{"formula": "silver phosphate", "sg": "P-43n", "xc": "r2SCANh", "conventional cell volume (16 atoms) [Å³]": 217.4}